Task: estimate the r²SCAN result for FeV2Se4 [C2/m].
Answer: energy above hull 37 meV/atom, cohesive energy 4.25 eV/atom, states at Fermi level 0.19 per eV per atom, unenhanced Sommerfeld coefficient 3.08 mJ/(mol K²) and density 5.81 g/cm³

Q: What does r²SCAN give for MnAgZn2 [P4/mmm]?
A: The energy above hull is 25 meV/atom, the cohesive energy is 2.32 eV/atom, the states at Fermi level is 0.36 per eV per atom, the unenhanced Sommerfeld coefficient is 3.40 mJ/(mol K²) and the density is 8.14 g/cm³.

Q: What does r²SCAN give for Y3Co2Cu [P4/mmm]?
A: The energy above hull is 16 meV/atom, the cohesive energy is 4.43 eV/atom, the states at Fermi level is 0.51 per eV per atom, the unenhanced Sommerfeld coefficient is 7.26 mJ/(mol K²) and the density is 6.21 g/cm³.

Task: estimate the r2SCAN+rVV10 result for BaPtAl [P4/nmm].
Answer: energy above hull 24 meV/atom, cohesive energy 4.89 eV/atom, states at Fermi level 0.62 per eV per atom, unenhanced Sommerfeld coefficient 4.35 mJ/(mol K²), density 7.59 g/cm³ and formation energy with spin-orbit coupling -0.843 eV/atom

Q: What does r²SCAN give for Sr4InSi [C2/c]?
A: The energy above hull is 65 meV/atom, the cohesive energy is 2.76 eV/atom, the states at Fermi level is 0.33 per eV per atom, the unenhanced Sommerfeld coefficient is 4.68 mJ/(mol K²) and the density is 3.56 g/cm³.

Task: estimate the r²SCAN result for PdCu4Sb [F-43m].
Answer: energy above hull 132 meV/atom, cohesive energy 3.71 eV/atom, states at Fermi level 0.37 per eV per atom, unenhanced Sommerfeld coefficient 5.22 mJ/(mol K²), density 9.68 g/cm³ and formation energy with spin-orbit coupling -0.007 eV/atom

Task: estimate the r²SCAN result for UCo2Ge2 [I4/mmm].
Answer: energy above hull 0.0 meV/atom, cohesive energy 4.94 eV/atom, states at Fermi level 0.49 per eV per atom, unenhanced Sommerfeld coefficient 5.80 mJ/(mol K²), density 10.39 g/cm³ and formation energy with spin-orbit coupling -0.411 eV/atom
Experimentally, it has a Sommerfeld coefficient of 34 mJ/(mol K²) (LT, ThCr2Si2 type).

Q: What does r²SCAN give for SrMgPt2Al2 [P-3m1]?
A: The energy above hull is 0.0 meV/atom, the cohesive energy is 4.61 eV/atom, the states at Fermi level is 0.45 per eV per atom, the unenhanced Sommerfeld coefficient is 6.30 mJ/(mol K²), the density is 7.54 g/cm³ and the formation energy with spin-orbit coupling is -0.921 eV/atom.

Task: estimate the r²SCAN result for MgPt9Sn2 [P4/mmm].
Answer: energy above hull 0.0 meV/atom, cohesive energy 5.42 eV/atom, states at Fermi level 0.59 per eV per atom, unenhanced Sommerfeld coefficient 16.6 mJ/(mol K²), density 17.56 g/cm³ and formation energy with spin-orbit coupling -0.442 eV/atom

Q: What does r²SCAN give for Mg3Rh4In [R-3m]?
A: The energy above hull is 0.0 meV/atom, the cohesive energy is 4.20 eV/atom, the states at Fermi level is 0.42 per eV per atom, the unenhanced Sommerfeld coefficient is 8.00 mJ/(mol K²) and the density is 8.18 g/cm³.

Task: estimate the r²SCAN result for Ba4IrAg [C2/c].
Answer: energy above hull 38 meV/atom, cohesive energy 3.23 eV/atom, states at Fermi level 0.39 per eV per atom, unenhanced Sommerfeld coefficient 5.52 mJ/(mol K²), density 5.47 g/cm³ and formation energy with spin-orbit coupling -0.183 eV/atom

Task: estimate the r2SCAN+rVV10 result for BaAu2BiAs [P21/m].
Answer: energy above hull 38 meV/atom, cohesive energy 3.70 eV/atom, states at Fermi level 0.25 per eV per atom, unenhanced Sommerfeld coefficient 3.00 mJ/(mol K²), density 10.59 g/cm³ and formation energy with spin-orbit coupling -0.598 eV/atom

Task: estimate the r²SCAN result for WMn3Pd12 [P4/mmm].
Answer: energy above hull 13 meV/atom, cohesive energy 4.47 eV/atom, states at Fermi level 0.53 per eV per atom, unenhanced Sommerfeld coefficient 19.8 mJ/(mol K²), density 11.35 g/cm³ and formation energy with spin-orbit coupling -0.284 eV/atom

Q: What does r²SCAN give for MgHf2Zr2 [Cmcm]?
A: The energy above hull is 55 meV/atom, the cohesive energy is 5.13 eV/atom, the states at Fermi level is 0.67 per eV per atom, the unenhanced Sommerfeld coefficient is 7.90 mJ/(mol K²), the density is 8.24 g/cm³ and the formation energy with spin-orbit coupling is 0.031 eV/atom.

Q: What does r²SCAN give for Cu6Zn2Sn [C2/m]?
A: The energy above hull is 79 meV/atom, the cohesive energy is 3.27 eV/atom, the states at Fermi level is 0.25 per eV per atom, the unenhanced Sommerfeld coefficient is 5.22 mJ/(mol K²), the density is 8.81 g/cm³ and the formation energy with spin-orbit coupling is 0.012 eV/atom.

Task: estimate the r²SCAN result for DyHg2 [P6/mmm].
Answer: energy above hull 13 meV/atom, states at Fermi level 0.51 per eV per atom, unenhanced Sommerfeld coefficient 3.63 mJ/(mol K²), density 13.24 g/cm³, net moment without 4f moments 0.21 μB per formula unit and formation energy with spin-orbit coupling -0.523 eV/atom

Task: estimate the r²SCAN result for Nb2RuPt [P4/mmm].
Answer: energy above hull 41 meV/atom, cohesive energy 6.68 eV/atom, states at Fermi level 0.79 per eV per atom, unenhanced Sommerfeld coefficient 7.48 mJ/(mol K²), density 12.56 g/cm³ and formation energy with spin-orbit coupling -0.469 eV/atom

Task: estimate the r²SCAN result for Fe3Co [Cmcm].
Answer: energy above hull 6 meV/atom, cohesive energy 4.81 eV/atom, states at Fermi level 0.30 per eV per atom, unenhanced Sommerfeld coefficient 2.84 mJ/(mol K²) and density 8.21 g/cm³

Q: What does r2SCAN+U+rVV10 give for CsZnFe2Cl8 [C2/m]?
A: The energy above hull is 101 meV/atom, the states at Fermi level is 0.64 per eV per atom, the unenhanced Sommerfeld coefficient is 18.0 mJ/(mol K²) and the density is 3.00 g/cm³.

Task: estimate the r2SCAN+rVV10 result for LaY5As6 [C2/m].
Answer: energy above hull 13 meV/atom, cohesive energy 5.51 eV/atom, states at Fermi level 0.08 per eV per atom, unenhanced Sommerfeld coefficient 2.2 mJ/(mol K²) and density 5.65 g/cm³

Q: What does r²SCAN give for Ta2Ru5P [Pbam]?
A: The energy above hull is 0.0 meV/atom, the cohesive energy is 6.83 eV/atom, the states at Fermi level is 0.33 per eV per atom, the unenhanced Sommerfeld coefficient is 6.16 mJ/(mol K²), the density is 13.16 g/cm³ and the formation energy with spin-orbit coupling is -0.481 eV/atom.

Q: What does r²SCAN give for YCu2In [P63/mmc]?
A: The energy above hull is 40 meV/atom, the cohesive energy is 3.94 eV/atom, the states at Fermi level is 0.58 per eV per atom, the unenhanced Sommerfeld coefficient is 5.48 mJ/(mol K²) and the density is 7.40 g/cm³.

Q: What does r²SCAN give for Th2ZrB6C3 [P6/mmm]?
A: The energy above hull is 0.0 meV/atom, the cohesive energy is 7.14 eV/atom, the states at Fermi level is 0.26 per eV per atom, the unenhanced Sommerfeld coefficient is 7.4 mJ/(mol K²), the density is 7.96 g/cm³ and the formation energy with spin-orbit coupling is -0.667 eV/atom.

Task: estimate the r²SCAN result for Sc2Co2Al [Cmmm].
Answer: energy above hull 112 meV/atom, cohesive energy 4.51 eV/atom, states at Fermi level 0.52 per eV per atom, unenhanced Sommerfeld coefficient 6.10 mJ/(mol K²) and density 4.71 g/cm³

Task: estimate the r2SCAN+U result for CrRuO4 [Cmmm].
Answer: energy above hull 7 meV/atom, states at Fermi level 0.34 per eV per atom, unenhanced Sommerfeld coefficient 4.80 mJ/(mol K²) and density 5.93 g/cm³

Q: What does r²SCAN give for Sc5As4Se [I4/m]?
A: The energy above hull is 0.0 meV/atom, the cohesive energy is 5.10 eV/atom, the states at Fermi level is 0.21 per eV per atom, the unenhanced Sommerfeld coefficient is 5.0 mJ/(mol K²) and the density is 4.89 g/cm³.

Q: What does r²SCAN give for YbGaAl [P63/mmc]?
A: The energy above hull is 39 meV/atom, the cohesive energy is 3.36 eV/atom, the states at Fermi level is 0.66 per eV per atom, the unenhanced Sommerfeld coefficient is 4.65 mJ/(mol K²), the density is 7.33 g/cm³ and the formation energy with spin-orbit coupling is -0.552 eV/atom.

Task: estimate the r²SCAN result for SrAu6Ge4 [I-42m].
Answer: energy above hull 127 meV/atom, cohesive energy 3.58 eV/atom, states at Fermi level 0.24 per eV per atom, unenhanced Sommerfeld coefficient 6.2 mJ/(mol K²), density 11.21 g/cm³ and formation energy with spin-orbit coupling -0.147 eV/atom

Task: estimate the r2SCAN+rVV10 result for Ba2Ag4BiAs3 [P-4m2].
Answer: energy above hull 40 meV/atom, cohesive energy 3.43 eV/atom, states at Fermi level 0.27 per eV per atom, unenhanced Sommerfeld coefficient 6.3 mJ/(mol K²), density 7.77 g/cm³ and formation energy with spin-orbit coupling -0.542 eV/atom

Q: What does r²SCAN give for MgRh2Al3 [Cmcm]?
A: The energy above hull is 109 meV/atom, the cohesive energy is 4.61 eV/atom, the states at Fermi level is 0.28 per eV per atom, the unenhanced Sommerfeld coefficient is 3.90 mJ/(mol K²) and the density is 4.96 g/cm³.

Task: estimate the r²SCAN result for Ba2CaSbO6 [R-3].
Answer: energy above hull 31 meV/atom, cohesive energy 5.12 eV/atom, states at Fermi level 0.54 per eV per atom, unenhanced Sommerfeld coefficient 12.8 mJ/(mol K²), density 5.78 g/cm³ and formation energy with spin-orbit coupling -2.541 eV/atom

Task: estimate the r²SCAN result for Hf6RuAs2 [P-62m].
Answer: energy above hull 86 meV/atom, cohesive energy 6.31 eV/atom, states at Fermi level 0.73 per eV per atom, unenhanced Sommerfeld coefficient 15.57 mJ/(mol K²), density 12.69 g/cm³ and formation energy with spin-orbit coupling -0.730 eV/atom